Ca2Cu2Sn [C2/c] | PBEsol | unit cell volume (20 atoms): 425.6 Å³
HgPaI$_{6}$ [C2/m, No. 12] | r2SCAN+rVV10 | unit cell volume: 661.6 Å³ | number of atoms in the cell: 16
BaDy$_{2}$CuO$_{5}$ [Pnma, No. 62] | r2SCAN | unit cell volume: 490.3 Å³ | number of atoms in the cell: 36
K$_{3}$Nb$_{3}$MoO$_{12}$ [R3m, No. 160] | r2SCAN | unit cell volume (hexagonal axes, 57 atoms): 758.7 Å³ | volume per atom: 13.31 Å³
TaW$_{3}$Mo$_{2}$ [Cmm2, No. 35] | SOGGA | unit cell volume (Z = 2): 189.1 Å³ | volume per atom: 15.76 Å³
LaFeGa$_{4}$ [Pmma, No. 51] | r2SCAN | unit cell volume: 220.6 Å³ | number of formula units Z: 2
ScCu$_{2}$In$_{5}$ [Cmcm, No. 63] | r2SCAN | unit cell volume (Z = 4): 661.1 Å³ | volume per atom: 20.66 Å³
ScMn$_{6}$Ge$_{6}$ [P6/mmm, No. 191] | r2SCAN | unit cell volume: 184.0 Å³ | number of formula units Z: 1
Ba6MgAu [I4/mmm] | HSE06 | unit cell volume (Z = 2): 825.6 Å³ | volume per atom: 51.60 Å³
Y$_{4}$InSi$_{3}$ [Pmm2, No. 25] | r2SCAN | unit cell volume: 186.9 Å³ | number of atoms in the cell: 8
SrRuSb$_{2}$ [Cmcm, No. 63] | r2SCAN | unit cell volume: 395.8 Å³ | number of atoms in the cell: 16 | volume per atom: 24.74 Å³
KAuS$_{2}$ [Pmmm, No. 47] | LDA | unit cell volume (4 atoms): 96.47 Å³
ordered BiI$_{0.5}$Br$_{0.5}$ [C2/m, No. 12] | r2SCAN+D4 | unit cell volume: 622.9 Å³ | number of atoms in the cell: 16
Mg$_{3}$Se$_{2}$Te [P3m1, No. 156] | PBEsol | unit cell volume (12 atoms): 340.9 Å³ | volume per atom: 28.41 Å³
BaLa$_{2}$Rh$_{3}$Si$_{3}$ [Pmmn, No. 59] | r2SCAN+rVV10 | unit cell volume: 399.6 Å³ | number of formula units Z: 2 | volume per atom: 22.20 Å³
CsEuCl$_{3}$ [Pm$\bar{3}$m, No. 221] | PBE | unit cell volume (5 atoms): 183.1 Å³
scheelite SrWO$_{4}$ [I4$_{1}$/a, No. 88] | PBEsol | unit cell volume: 345.8 Å³ | number of formula units Z: 4
ZrFeP [Pnma] | r2SCAN | unit cell volume (Z = 4): 174.7 Å³
L11 PtPd | MS2 | unit cell volume (hexagonal axes): 88.08 Å³ | number of atoms in the cell: 6 | volume per atom: 14.68 Å³
hexagonal InN | PBE+SOC | unit cell volume (4 atoms): 65.90 Å³
SrTa2Nb2O11 [Cm] | PET-MAD-S 1.6 (machine-learned potential) | unit cell volume: 497.0 Å³ | number of atoms in the cell: 32 | volume per atom: 15.53 Å³
Al$_{3}$P$_{2}$Sb [Imm2, No. 44] | PBE | unit cell volume: 283.0 Å³ | number of formula units Z: 2 | volume per atom: 23.58 Å³
Na$_{2}$PuHf$_{2}$Se$_{6}$ [C2/m, No. 12] | r2SCAN+rVV10 | unit cell volume: 557.3 Å³ | number of atoms in the cell: 22 | volume per atom: 25.33 Å³
Rh$_{5}$Au$_{4}$ [I4/mmm, No. 139] | BEEF-vdW | unit cell volume: 291.9 Å³ | number of atoms in the cell: 18